Calculated properties

| crystal | symmetry | method | isochoric specific heat at 298 K [J/(g K)] |
|---|---|---|---|
| Pb2CrF7 | P21/c | r2SCAN+U | 0.364 |
| Ca3GaP3 | Cmce | DFT-r2SCAN | 0.568 |
| Mg3SbN | Pm-3m | DFT-r2SCAN | 0.516 |
| BaSi6N8 | No. 44 | DFT-r2SCAN | 0.519 |